Simulation summary

Within DFT (PBEsol), rhombohedral Ba₂N [R3̄m, no. 166] (+2.4% (0001) biaxial strain) is found to have an average DOS within approximately ±0.2 eV of the Fermi level of 0.644 states/eV per atom, an avg. Fermi velocity vF of 2.766 10⁵ m/s, a Drude ħω_p (rms average over x, y and z) of 2.130 eV, an intraband plasma frequency ωp (E ∥ ab) of 2.510 eV, an unscreened plasma frequency along c of 1.004 eV and a product of resistivity and electron mean free path, averaged over directions of 32.29 10⁻¹⁶ Ω m².
Within r2SCAN meta-GGA, MoGeSi [Fdd2] (remark: doubtful) is found to have an average DOS within approximately ±0.2 eV of the Fermi level of 0.195 states/eV per atom.
Within r2SCAN meta-GGA, tetragonal RhO₂ [P4₂/mnm, no. 136] is found to have an average DOS within approximately ±0.2 eV of the Fermi level of 0.604 states/eV per atom, a Drude ħω_p (rms average over x, y and z) of 3.665 eV, an intraband plasma frequency ωp (E ∥ ab) of 3.854 eV, an unscreened plasma frequency along c of 3.256 eV, a product of resistivity and electron mean free path, averaged over directions of 11.26 10⁻¹⁶ Ω m² and a product of resistivity and electron mean free path in the ab plane of 10.70 10⁻¹⁶ Ω m².
hexagonal AuAg₂Sn [P6̄m2, no. 187] was studied in DFT-LDA (remark: doubtful), where its average DOS within approximately ±0.2 eV of the Fermi level equals 0.303 states/eV per atom and its avg. Fermi velocity vF equals 10.15 10⁵ m/s.
Within rev-vdW-DF2, a two-dimensional structure of FeBr₂ (180°-twisted bilayer with Br directly above non-interfacial Br) is found to have an average DOS within approximately ±0.2 eV of the Fermi level of 0.939 states/eV per atom, a degree of spin polarisation around EF of -100 % and a highest spin moment of any atom of 3.452 Bohr magnetons.
A (110) film of NiAl (about 8 Å thick, with Pt for the outermost Al) was studied in PW91, where its average DOS within approximately ±0.2 eV of the Fermi level equals 0.784 states/eV per atom.
The (1 0 0) surface plane of tetragonal IrCo₂Pt [I4̄m2, no. 119] (t_film = 5.5 Å) was studied in DFT (PBEsol), where its average DOS within approximately ±0.2 eV of the Fermi level equals 1.724 states/eV per atom and its degree of spin polarisation around EF equals -44.86 %.
Within r2SCAN+rVV10, InGaNAs [P3m1] is found to have an average DOS within approximately ±0.2 eV of the Fermi level of 0.223 states/eV per atom.
Within DFT (PBEsol), trigonal CoAgAl₃ [P3m1, no. 156] (same cell size and shape as CoCuAl₃) is found to have an average DOS within approximately ±0.2 eV of the Fermi level of 0.245 states/eV per atom.
Within r2SCAN meta-GGA, orthorhombic IrCo₂Ni [Pmmm, no. 47] (remark: not the ground state) is found to have an average DOS within approximately ±0.2 eV of the Fermi level of 1.011 states/eV per atom, an avg. Fermi velocity vF of 3.028 10⁵ m/s, a degree of spin polarisation around EF of -51.89 % and a highest spin moment of any atom of 2.064 Bohr magnetons.
Ta2HfC3 [I4/mmm] (on the lattice of Ta2NbC3) was studied in DFT (PBEsol), where its average DOS within approximately ±0.2 eV of the Fermi level equals 0.275 states/eV per atom, its Drude ħω_p (rms average over x, y and z) equals 6.902 eV, its intraband plasma frequency ωp (E ∥ ab) equals 6.790 eV, its unscreened plasma frequency along c equals 7.119 eV, its product of resistivity and electron mean free path, averaged over directions equals 8.998 10⁻¹⁶ Ω m² and its product of resistivity and electron mean free path in the ab plane equals 9.195 10⁻¹⁶ Ω m².
cubic BaPt₂ [Fd3̄m, no. 227] was studied in DFT (PBEsol), where its average DOS within approximately ±0.2 eV of the Fermi level equals 0.570 states/eV per atom, its polycrystalline shear modulus in the Voigt-Reuss-Hill approximation equals 49.56 GPa, its isotropic Young's modulus in the Voigt–Reuss–Hill (VRH) scheme equals 131.4 GPa, its elastic stiffness constant C11 equals 180.9 GPa, its elastic stiffness constant C12 equals 97.36 GPa and its elastic stiffness constant C44 equals 55.55 GPa.
Within PBE+D3(BJ), a two-dimensional structure of VSSe (two monolayers in the same orientation, selenium above sulfur) is found to have an average DOS within approximately ±0.2 eV of the Fermi level of 0.605 states/eV per atom, a degree of spin polarisation around EF of 0.00 % and a highest spin moment of any atom of 0.514 Bohr magnetons.
Within DFT-LDA, tetragonal InB₃P₄ [P4̄m2, no. 115] is found to have an average DOS within approximately ±0.2 eV of the Fermi level of 0.106 states/eV per atom.
gamma-TiAl [P4/mmm] (at 10 GPa) was studied in r2SCAN meta-GGA, where its average DOS within approximately ±0.2 eV of the Fermi level equals 0.752 states/eV per atom, its avg. Fermi velocity vF equals 4.275 10⁵ m/s, its Drude ħω_p (rms average over x, y and z) equals 5.264 eV, its intraband plasma frequency ωp (E ∥ ab) equals 5.443 eV, its unscreened plasma frequency along c equals 4.885 eV and its product of resistivity and electron mean free path, averaged over directions equals 8.545 10⁻¹⁶ Ω m².
cubic MoRuSi [F4̄3m, no. 216] was studied in DFT-LDA, where its average DOS within approximately ±0.2 eV of the Fermi level equals 0.174 states/eV per atom, its avg. Fermi velocity vF equals 3.749 10⁵ m/s, its polycrystalline shear modulus in the Voigt-Reuss-Hill approximation equals 82.59 GPa, its isotropic Young's modulus in the Voigt–Reuss–Hill (VRH) scheme equals 222.1 GPa, its elastic stiffness constant C11 equals 317.8 GPa and its elastic stiffness constant C12 equals 198.2 GPa.
rhombohedral HfTaC [R3m, no. 160] was studied in DFT (PBEsol), where its average DOS within approximately ±0.2 eV of the Fermi level equals 0.605 states/eV per atom, its avg. Fermi velocity vF equals 4.166 10⁵ m/s, its polycrystalline shear modulus in the Voigt-Reuss-Hill approximation equals 56.36 GPa, its isotropic Young's modulus in the Voigt–Reuss–Hill (VRH) scheme equals 154.4 GPa, its elastic stiffness constant C11 equals 357.2 GPa and its elastic stiffness constant C12 equals 119.1 GPa.
Within DFT (PBE), CaCu2 [I4/mmm] is found to have an average DOS within approximately ±0.2 eV of the Fermi level of 0.419 states/eV per atom and an avg. Fermi velocity vF of 5.878 10⁵ m/s.
Within DFT (PBE), hexagonal ScAuGe [P6₃mc, no. 186] (+1% biaxial strain in (0001), no Poisson relaxation) (remark: doubtful) is found to have an average DOS within approximately ±0.2 eV of the Fermi level of 0.183 states/eV per atom.
rhombohedral CaSc₂FeO₆ [R3̄, no. 148] was studied in DFT (PBEsol), where its average DOS within approximately ±0.2 eV of the Fermi level equals 0.550 states/eV per atom, its degree of spin polarisation around EF equals -100 % and its highest spin moment of any atom equals 1.709 Bohr magnetons.
Within r2SCAN meta-GGA, CaPbNb2O6 [P4/mmm] is found to have an average DOS within approximately ±0.2 eV of the Fermi level of 0.319 states/eV per atom.
Within r2SCAN meta-GGA, B2 MgSc [Pm3̄m, no. 221] is found to have an average DOS within approximately ±0.2 eV of the Fermi level of 1.061 states/eV per atom and an avg. Fermi velocity vF of 3.626 10⁵ m/s.
Within DFT (PBE), Rh [Fm-3m] is found to have an average DOS within approximately ±0.2 eV of the Fermi level of 1.360 states/eV per atom, an avg. Fermi velocity vF of 5.873 10⁵ m/s, a polycrystalline shear modulus in the Voigt-Reuss-Hill approximation of 152.8 GPa, an isotropic Young's modulus in the Voigt–Reuss–Hill (VRH) scheme of 382.9 GPa, an elastic stiffness constant C11 of 412.7 GPa and an elastic stiffness constant C12 of 181.0 GPa. Measurements on Rh (Fm-3m) find a shear modulus of 149.9 GPa, a Young's modulus of 386 GPa (293 K, 99% purity), a C11 of 413 GPa (fcc, 300 K) and a C12 of 194 GPa (fcc, 300 K).
Within DFT-LDA, tetragonal YCo₂Si₂ [I4/mmm, no. 139] is found to have an average DOS within approximately ±0.2 eV of the Fermi level of 0.537 states/eV per atom.
Within DFT (PBE), face-centered cubic Li is found to have an average DOS within approximately ±0.2 eV of the Fermi level of 0.499 states/eV per atom, an avg. Fermi velocity vF of 7.940 10⁵ m/s, a polycrystalline shear modulus in the Voigt-Reuss-Hill approximation of 5.63 GPa, an isotropic Young's modulus in the Voigt–Reuss–Hill (VRH) scheme of 14.87 GPa, an elastic stiffness constant C11 of 16.30 GPa and an elastic stiffness constant C12 of 12.61 GPa. In the lab, Li (Im-3m) shows a Young's modulus of 12 GPa. In the lab, Li (bcc, Im-3m) shows a shear modulus of 4.23 GPa.
Within r2SCAN meta-GGA, L12 Pt₃In [Pm3̄m, no. 221] (-1.5% (001) biaxial strain) is found to have an average DOS within approximately ±0.2 eV of the Fermi level of 0.700 states/eV per atom, an avg. Fermi velocity vF of 4.153 10⁵ m/s, a Drude ħω_p (rms average over x, y and z) of 4.954 eV, an intraband plasma frequency ωp (E ∥ ab) of 5.032 eV, an unscreened plasma frequency along c of 4.794 eV and a product of resistivity and electron mean free path, averaged over directions of 9.574 10⁻¹⁶ Ω m².
Within r2SCAN meta-GGA, hexagonal Lu [P6₃/mmc, no. 194] is found to have an average DOS within approximately ±0.2 eV of the Fermi level of 1.652 states/eV per atom, an avg. Fermi velocity vF of 3.014 10⁵ m/s, a Drude ħω_p (rms average over x, y and z) of 4.101 eV, an intraband plasma frequency ωp (E ∥ ab) of 3.427 eV, an unscreened plasma frequency along c of 5.193 eV and a product of resistivity and electron mean free path, averaged over directions of 10.14 10⁻¹⁶ Ω m².
tetragonal NbSF₂ [P4/mmm, no. 123] was studied in SCAN, where its average DOS within approximately ±0.2 eV of the Fermi level equals 0.501 states/eV per atom and its avg. Fermi velocity vF equals 4.719 10⁵ m/s.
Within DFT (PBEsol), cubic WNb [Pm3̄m, no. 221] is found to have an average DOS within approximately ±0.2 eV of the Fermi level of 0.578 states/eV per atom, a polycrystalline shear modulus in the Voigt-Reuss-Hill approximation of 88.35 GPa, an isotropic Young's modulus in the Voigt–Reuss–Hill (VRH) scheme of 237.3 GPa, an elastic stiffness constant C11 of 406.2 GPa, an elastic stiffness constant C12 of 174.9 GPa and an elastic stiffness constant C44 of 73.71 GPa.
tetragonal Al [I4₁/amd, no. 141] was studied in DFT (PBE), where its average DOS within approximately ±0.2 eV of the Fermi level equals 0.487 states/eV per atom and its avg. Fermi velocity vF equals 13.93 10⁵ m/s.
Within DFT-LDA, SrIn2 [P63/mmc] is found to have an average DOS within approximately ±0.2 eV of the Fermi level of 0.129 states/eV per atom.
rhombohedral MgCuO₂ [R3m, no. 160] was studied in revTPSS, where its average DOS within approximately ±0.2 eV of the Fermi level equals 0.726 states/eV per atom and its avg. Fermi velocity vF equals 1.923 10⁵ m/s.